1. GaSb/In0.3125Ga0.6875As0.375Sb0.625 interface, pseudomorphic on Al0.3125Ga0.6875Sb(001): HSE06 with spin–orbit coupling conduction band offset of In0.3125Ga0.6875As0.375Sb0.625 with respect to GaSb -0.416 eV, computed band gap Eg of GaSb 0.557 eV